| formula | space group | theory | result |
|---|---|---|---|
| Cd4Lu3Ni16Y | P-43m | r2SCAN | conventional cell volume 332.3 Å³; number of atoms in the cell 24; volume per atom 13.85 Å³ |
| GaMg2N | R-3m | PBEsol | conventional cell volume (hexagonal axes, 12 atoms) 185.1 Å³ |
| HfSeTe | P3m1 | r²SCAN+D3(BJ) | conventional cell volume 84.12 Å³; number of formula units Z 1; volume per atom 28.04 Å³ |
| TmBO3 | C2/c | r2SCAN | conventional cell volume 625.2 Å³; number of atoms in the cell 60; volume per atom 10.42 Å³ |
| TaTi3Si4 | Pm | PBE | conventional cell volume (Z = 1) 120.0 Å³; volume per atom 15.00 Å³ |
| TiNbSi4 | F222 | PBE | conventional cell volume 347.2 Å³; number of atoms in the cell 24; volume per atom 14.47 Å³ |
| Co2In4Y3 | P-6 | r2SCAN | conventional cell volume 195.5 Å³; number of formula units Z 1 |
| Cd2HgMgSSe3 | Pm | r2SCAN | conventional cell volume 219.4 Å³; number of atoms in the cell 8 |